First-principles data

* KMo2P3O14 (P21): r2SCAN ΔE_f -2.3 eV atom⁻¹
* PuO2(O2)·4H2O (C2/c): r2SCAN+rVV10 ΔE_f -1.4 eV atom⁻¹
* sodium silver bromide NaAg4Br5 (I4/mmm): r2SCAN+D3(BJ)-ATM (remark: doubtful: it includes the strain energy of another functional's geometry) ΔE_f -0.9 eV atom⁻¹
* BiNiO2F (Cc): r2SCAN+rVV10 ΔE_f -1.6 eV atom⁻¹
* Pd2SeI2 (I41/amd): HSE06 ΔE_f -0.5 eV atom⁻¹
* Sr2Sn2SeS3 (I4/mmm): PET-MAD-S 1.6 (machine-learned potential) ΔE_f -1.5 eV atom⁻¹
* MgAu4ZnAl2 (R-3m): r2SCAN ΔE_f -0.4 eV atom⁻¹
* PtPdAg4 (Pmmm): AM05 ΔE_f 0.0 eV atom⁻¹